Calculated properties

ScLaNi4 (F-43m) | r²SCAN | volume 14.9 Å³ per atom
AgBO2 (Cc), N(O) center, lattice site 4a (0.08 0.04 0.29), host decomposition products as atomic reservoirs | r²SCAN with HSE06 band edges (remark: further charges may be stable) | formation energy with Fermi level in mid gap 4.40 eV
CsYbS2 (R-3m) | r²SCAN+rVV10 (remark: may be too low, without LO-TO splitting) | highest phonon frequency 270 cm-1
HfTiO4 (I41/amd) | r²SCAN | static dielectric constant 23.1; vs measured: HfTiO4 (phase not stated): static permittivity = 34.6 (ceramic, furnace-cooled (low) form)
Ca2HfNb3Ir4 (C222), at 6 GPa | GGA-PBEsol | density of states within about 0.2 eV of the Fermi level 0.372 states/eV per atom
CoPt8 (I4/mmm) | MEAM (force field) (remark: without LO-TO splitting) | highest zone-center phonon 184 cm⁻¹
LiNbO3-type ZnGeO3 (R3c), holes | r²SCAN+SOC | Seebeck coefficient at 600 K (doping 1e+18 per cm³) 800 μV/K | Seebeck coefficient at 600 K (doping 1e+19 per cm³) 601 μV/K | Seebeck coefficient at 600 K (doping 1e+20 per cm³) 403 μV/K | Seebeck coefficient at 600 K (doping 1e+21 per cm³) 208 μV/K
MgAg2Al (P4/mmm) | r²SCAN | electrons per atom (filled shells, Ag 4d) 9.8 | band centre from the Fermi level (filled shells, Ag 4d) -5.93 eV | electrons per atom (filled shells, Al 3p) 2.9 | band centre from the Fermi level (filled shells, Al 3p) -3.62 eV
KH5 (Imm2) | r²SCAN | electron density of states mass 1.4 m_e | effective density of conduction states at 300 K 4.2e+19 per cm³ | distance to the next conduction band 1.17 eV | hole mass 1.3 m_e | hole density of states mass 1.4 m_e | effective density of valence states at 300 K 4.4e+19 per cm³
K2SbBr5 (C2) | r²SCAN+D3(BJ) | mean electronic relative permittivity 2.926 | long-wavelength refractive index (mean over directions) 1.711
Sr2Pd2Cu (Immm) | r²SCAN | elastic constant (C44) 19.0 GPa | elastic constant (C55) 17.7 GPa | elastic constant (C66) 39.8 GPa
ScWF6 (R-3) | r²SCAN+U (remark: without LO-TO splitting) | highest zone-center phonon 624 cm⁻¹